Computed values

r2SCAN+U shifted to the HSE06 gap gives Na2CdNiCl6 (R3, no. 146) an onset of direct absorption at 1 per μm of 4.30 eV, a computed onset above band gap of 0.07 eV, an onset of direct absorption at 10 per μm of 4.47 eV, a direct absorption at 589 nm of 0.00 per μm and an efficiency of an ideal solar cell 0.5 μm thick by direct absorption of 0.0 %. r2SCAN+rVV10 shifted to the HSE06 gap gives C6H16B10 (P-1, no. 2) an onset of direct absorption at 1 per μm of 5.45 eV, a computed onset above band gap of 0.08 eV, an onset of direct absorption at 10 per μm of 5.55 eV, a direct absorption at 589 nm of 0.00 per μm and an efficiency of an ideal solar cell 0.5 μm thick by direct absorption of 0.0 %.